DFT results

Within r2SCAN+rVV10, L12 VIr3 (100) on top of cubic TiN (100) is found to have a work of separation of 3.02 J/m2, a shortest distance across the interface of 2.08 angstrom and a contact potential of 2.45 eV. Within r2SCAN+rVV10, bcc Mo (111) on top of tetragonal WSi2 (110) is found to have a work of separation of 4.53 J/m2, a shortest distance across the interface of 2.35 angstrom and a contact potential of -0.337 eV. Within r2SCAN+rVV10, Tl (0001) bonded to SrO-ended SrTiO3 (001) (remark: this method failed a lab check: a work of adhesion's change between two substrates) is found to have a work of separation of 0.53 J/m2, a work of adhesion (limited to the metal's work of cohesion) of 0.53 J/m2 and a contact angle (CA) of 83 degrees. L21 Co2MnSn (111) on top of cubic TaN (100), coincidence cell 2 was studied in r2SCAN+rVV10, where its work of separation equals 3.30 J/m2, its shortest distance across the interface equals 1.92 angstrom and its contact potential equals 1.08 eV. rhombohedral Cs2O (0001) on top of rhombohedral Ba2NF (0001) was studied in r2SCAN+rVV10, where its work of separation equals 0.288 J/m2, its shortest distance across the interface equals 3.43 angstrom and its interfacial dipole equals -0.361 eV. Within r2SCAN+rVV10, tetragonal Hf2Si (001) on top of α-V3S (110) is found to have a work of separation of 3.42 J/m2, a shortest distance across the interface of 2.57 angstrom and a contact potential of 0.669 eV. P21/c Pt5Se4(001) on Pnma LaInO3(100) was studied in r2SCAN+rVV10 (remark: this method failed a lab check: work of separation), where its work of separation equals 0.84 J/m2. orthorhombic IrGe (101) on top of hexagonal BeO (10-10) was studied in r2SCAN+rVV10 (remark: this method failed a lab check: work of separation), where its work of separation equals 0.66 J/m2.